Calculated properties

1. trigonal CTi2 in R-3m, rhombohedral: GGA-PBE volume of the conventional unit cell (hexagonal axes, 9 atoms) 119.1 Å³, volume per atom 13.24 Å³
2. WC-type TeZr: GGA-PBEsol unit cell volume (Z = 1) 46.66 Å³
3. CsCl-type RuZr: MS2 unit cell volume 34.26 Å³, number of formula units Z 1
4. trigonal AlCu2Ru in P-3m1, trigonal: PET-MAD-S 1.6 (machine-learned potential) volume of the unit cell (4 atoms) 51.55 Å³, volume per atom 12.89 Å³
5. tetragonal AuCuPd2 in P4/mmm, tetragonal: EAM (force field) unit-cell volume 58.52 Å³, number of atoms in the cell 4, volume per atom 14.63 Å³
6. rhombohedral C3GeSi6 in R3m, rhombohedral: HISS unit-cell volume (hexagonal axes, Z = 3) 415.5 Å³, volume per atom 13.85 Å³
7. orthorhombic As4Ba3Ni3 in Fmmm, orthorhombic: r²SCAN unit cell volume 1970 Å³, number of atoms in the cell 80
8. Ga4SnO8 in C2/m: r²SCAN unit cell volume (26 atoms) 300.3 Å³
9. tetragonal Cl18Rh2Ti3 in I4122, tetragonal: r2SCAN+U conventional cell volume 2362 Å³, number of atoms in the cell 92
10. TlSr4O5 in I4/m: r2SCAN+rVV10 conventional cell volume 336.4 Å³, number of formula units Z 2
11. BaI2 in Fm-3m: GGA-PBE unit-cell volume (Z = 4) 583.0 Å³
12. BaPdSi3 in Fmm2: HSE conventional cell volume 393.8 Å³, number of atoms in the cell 20
13. cubic InRuZnZr in F-43m, cubic: r²SCAN cell volume V 276.4 Å³, number of atoms in the cell 16
14. AlIn5Sb6 in P31m: PBEsol0 volume of the conventional unit cell (12 atoms) 392.9 Å³, volume per atom 32.74 Å³
15. Li2Pd5F12 in Immm: r²SCAN unit cell volume (Z = 2) 508.4 Å³
16. rhombohedral Co3IrNb2 in R-3m, rhombohedral: HISS conventional cell volume (hexagonal axes, Z = 3) 239.1 Å³
17. PdCuGa2 in P4/mmm: GGA-PBEsol cell volume 55.38 Å³, number of atoms in the cell 4
18. trigonal AgO4ScZn2 in P-3m1, trigonal: HSE unit cell volume 103.3 Å³, number of formula units Z 1
19. AuCu3-type ScIn3 in Pm-3m: GGA-PBEsol unit cell volume (Z = 1) 88.48 Å³
20. monoclinic AlCsTe2 in C2/c, monoclinic: r2SCAN+rVV10 cell volume 639.6 Å³, number of formula units Z 4
21. cubic Cd3O4Zn in Pm-3m, cubic: GGA-PBEsol volume of the unit cell 97.86 Å³, number of formula units Z 1
22. omega-Fe: r2SCAN+rVV10 unit cell volume 36.48 Å³, number of atoms in the cell 3
23. Dy2Ni12P7 in P-6: r²SCAN conventional cell volume 255.6 Å³, number of atoms in the cell 21
24. Ba2NpRuO6 in Fm-3m: r²SCAN unit cell volume 577.6 Å³, number of atoms in the cell 40
25. delafossite CuFeO2 in R-3m, rhombohedral: r²SCAN cell volume V (hexagonal axes, 12 atoms) 136.1 Å³
26. monoclinic Au2CaIn8Ir2Sr3 in Cm, monoclinic: HSE unit cell volume 786.9 Å³, number of atoms in the cell 32
27. cubic Fe2MnSi in Fm-3m, cubic: r²SCAN conventional cell volume 172.8 Å³, number of atoms in the cell 16, volume per atom 10.80 Å³
28. tetragonal ReSi2 in P4/mmm, tetragonal: r²SCAN unit cell volume 45.15 Å³, number of formula units Z 1
29. rhombohedral Cl2Pb2Te in R-3m, rhombohedral: r2SCAN+rVV10 volume of the conventional unit cell (hexagonal axes, Z = 3) 476.9 Å³
30. DyFeO3 orthoferrite: r2SCAN+U cell volume 224.8 Å³, number of formula units Z 4
31. orthorhombic LaOS in Cmce, orthorhombic: vdW-DF-cx unit-cell volume 456.0 Å³, number of atoms in the cell 24
32. tetragonal In2O6Pb3 in I4/mmm, tetragonal: SevenNet-0 (machine-learned potential) volume of the conventional unit cell 366.9 Å³, number of formula units Z 2